DFT results

With r2SCAN+U, we obtain for KUBr5 (C2/c) a field gradient Vzz (K) of -0.43 ×10²¹ V/m², a field gradient's asymmetry (K) of 0.52, a quadrupole coupling size (K) of 0.626 MHz and a highest NQR line (K) of 0.327 MHz.